TiPdNiAl (space group F-43m), (110) surface, 12.8 Å film by r²SCAN => average DOS within approximately ±0.2 eV of the Fermi level 0.698 states/eV per atom
Ti2Al (space group P63/mmc), (10-10) surface, 3.9 Å film by PBEsol => average DOS within approximately ±0.2 eV of the Fermi level 2.213 states/eV per atom